## Zn$_2$HfSnO$_6$ in R3, No. 146, 1 + 1 superlattice
SevenNet-0+D3(BJ) (machine-learned potential) results
bulk modulus: 180 GPa

## TlPtBiO$_6$ in P312, No. 149
MACE-MPA-0 (machine-learned potential) results
bulk modulus: 85 GPa

## MgGaAlO$_4$ in P4$_1$22, No. 91
r2SCAN results
bulk modulus: 193 GPa

## V$_2$WMn$_2$ in R$\bar{3}$m, No. 166
HSE06 results
bulk modulus: 262 GPa

## Ti$_6$AgBi$_2$ in P$\bar{6}$2m, No. 189
r2SCAN results
bulk modulus: 105 GPa

## CoPt$_3$Te$_8$ in C2/m, No. 12
r2SCAN+rVV10 results
bulk modulus: 54 GPa

## TiRh$_3$In$_2$ in P4/mmm, No. 123
r2SCAN results
bulk modulus: 178 GPa

## Ni9Sn2S2 in I-4m2
r2SCAN results
bulk modulus: 164 GPa